DFT results

r2SCAN meta-GGA run on GaAl6BN8 (F-43m, no. 216), pressure: 6 GPa finished: cell length a = 8.536 angstrom, D_calc = 3.786 g cm⁻³, mean NN distance = 1.792 angstrom, shortest Ga–neighbor distance in the first coordination shell = 1.887 angstrom, maximum distance from Ga to its first-shell neighbors = 1.887 angstrom, volumetric strain = -2.552 %
r2SCAN meta-GGA run on KNi2Sb2P2 (Immm, no. 71) finished: cell length a = 6.297 angstrom, length of lattice vector b = 6.876 angstrom, unit-cell parameter c = 7.218 angstrom, D_calc = 4.909 g cm⁻³, mean NN distance = 2.462 angstrom, minimum distance between any two atoms = 2.146 angstrom